Computed values

[r2SCAN] Sc6IrO12 [R-3]: shortest Ir–O bond length = 1.93 angstrom, shortest Sc–O bond length = 2.04 angstrom
[r2SCAN] CaTi2TeO8 [C2/m]: Ti 3d orbital occupancy per atom = 2.0, VBM-referenced center of mass of the occupied Ti 3d partial DOS = -3.21 eV, Te 5s orbital occupancy per atom = 0.6, VBM-referenced center of mass of the occupied Te 5s partial DOS = -9.67 eV, Te 5p orbital occupancy per atom = 1.2, VBM-referenced center of mass of the occupied Te 5p partial DOS = -5.81 eV